Calculated properties

Sr2MgIn4Al3 (P-4m2) / r2SCAN / real permittivity ε′ at 633 nm: 2.7 / imaginary part of the relative permittivity at 633 nm: 34
Al<sub>4</sub>Au<sub>9</sub>Ag<sub>2</sub> (P-3m1, trigonal) / r2SCAN / real permittivity ε′ at 633 nm: -18 / imaginary part of the relative permittivity at 633 nm: 11
Sn<sub>4</sub>Mg<sub>3</sub>ScBa<sub>2</sub> (P-4m2, tetragonal) / r2SCAN / real permittivity ε′ at 633 nm: 7.1 / imaginary part of the relative permittivity at 633 nm: 18
AgMgIn2Te4 (Fmm2) / r²SCAN+rVV10 / real permittivity ε′ at 633 nm: 8.1 / imaginary part of the relative permittivity at 633 nm: 3.0
SnGa<sub>2</sub>Au<sub>8</sub> (C2/m, monoclinic) / r2SCAN / real permittivity ε′ at 633 nm: -20 / imaginary part of the relative permittivity at 633 nm: 17
AgY<sub>6</sub>Se<sub>5</sub> (C2/m, monoclinic) / r2SCAN / real permittivity ε′ at 633 nm: -6.0 / imaginary part of the relative permittivity at 633 nm: 8.7
Mo<sub>5</sub>W (C2/m, monoclinic) / r2SCAN / real permittivity ε′ at 633 nm: 3.5 / imaginary part of the relative permittivity at 633 nm: 31
In<sub>2</sub>Au<sub>4</sub>MgBa (R-3m, rhombohedral) / r2SCAN / real permittivity ε′ at 633 nm: -5.5 / imaginary part of the relative permittivity at 633 nm: 23
W2CuAl5 (P4/mmm) / r2SCAN / real permittivity ε′ at 633 nm: 20 / imaginary part of the relative permittivity at 633 nm: 19
ZnPdSc<sub>2</sub> (P4/mmm, tetragonal) / r2SCAN / real permittivity ε′ at 633 nm: -4.9 / imaginary part of the relative permittivity at 633 nm: 9.0
CuRu<sub>2</sub>Zr<sub>3</sub> (P4/mmm, tetragonal) / r2SCAN / real permittivity ε′ at 633 nm: -0.84 / imaginary part of the relative permittivity at 633 nm: 22
AlGa<sub>2</sub>PdLa (I-4m2, tetragonal) / r2SCAN / real permittivity ε′ at 633 nm: 0.90 / imaginary part of the relative permittivity at 633 nm: 17
SnNi<sub>12</sub>Ti<sub>3</sub> (P4/mmm, tetragonal) / r2SCAN / real permittivity ε′ at 633 nm: -7.2 / imaginary part of the relative permittivity at 633 nm: 39
Ga<sub>16</sub>Ir<sub>7</sub>Ti<sub>6</sub> (Fm-3m, cubic) / r2SCAN / real permittivity ε′ at 633 nm: -2.8 / imaginary part of the relative permittivity at 633 nm: 28
Bi2Te3-type In<sub>2</sub>Te<sub>3</sub> / r²SCAN+rVV10 / real permittivity ε′ at 633 nm: 9.3 / imaginary part of the relative permittivity at 633 nm: 12
Au<sub>2</sub>MgY<sub>3</sub> (P4/mmm, tetragonal) / r2SCAN / real permittivity ε′ at 633 nm: -4.8 / imaginary part of the relative permittivity at 633 nm: 11
tetragonal TbIr2Si2 (I4/mmm, #139) / r2SCAN / real permittivity ε′ at 633 nm: 3.3 / imaginary part of the relative permittivity at 633 nm: 15
CuAgSe<sub>2</sub> (C2/m, monoclinic) / r2SCAN / real permittivity ε′ at 633 nm: -5.4 / imaginary part of the relative permittivity at 633 nm: 11
OsTcWSc (F-43m, cubic) / r2SCAN / real permittivity ε′ at 633 nm: 29 / imaginary part of the relative permittivity at 633 nm: 35
GaRhNiHf (F-43m, cubic) / r2SCAN / real permittivity ε′ at 633 nm: 4.7 / imaginary part of the relative permittivity at 633 nm: 12
3R-LiTiS2 (R-3m) / r2SCAN / real permittivity ε′ at 633 nm: 6.2 / imaginary part of the relative permittivity at 633 nm: 0.65
Zn<sub>2</sub>Hf<sub>4</sub>CN (P-3m1, trigonal) / r2SCAN / real permittivity ε′ at 633 nm: 0.72 / imaginary part of the relative permittivity at 633 nm: 17
PtNiFeV (I-4m2, tetragonal) / r2SCAN / real permittivity ε′ at 633 nm: 5.6 / imaginary part of the relative permittivity at 633 nm: 34
Pt<sub>8</sub>Si (I4/mmm, tetragonal) / r2SCAN / real permittivity ε′ at 633 nm: -11 / imaginary part of the relative permittivity at 633 nm: 24